According to PBEsol+DMFT at 600 K with a fixed double counting, Fe2B7 [Pbam] has a relative DMFT spectral weight of the magnetic ions at the poorer gap edge (taken as 0 for no gap or a gap set by a wide band) of 0.00 % and an average long-lived magnetic moment of the Fe atoms from DMFT of 0.35 Bohr magnetons.